DFT results

At the r2SCAN+rVV10 level, TaF5 in C2/m shows an electron effective mass of 4.60 m_e.